DFT results

monoclinic Sr<sub>2</sub>Zn<sub>2</sub>As<sub>3</sub> (space group C2/m, No. 12) by PET-OMAD-S (machine-learned potential) → cell volume 651.8 Å³, number of formula units Z 4
MnCoNi14 (space group Amm2) by DFT (r2SCAN) → unit cell volume 342.7 Å³, number of atoms in the cell 32
rhombohedral HfSnSe<sub>4</sub> (space group R-3m, No. 166) by DFT-PBE → cell volume (hexagonal axes, 18 atoms) 456.3 Å³, volume per atom 25.35 Å³
SrBi (space group Cmcm) by WC → volume of the conventional unit cell (Z = 4) 287.8 Å³, volume per atom 35.97 Å³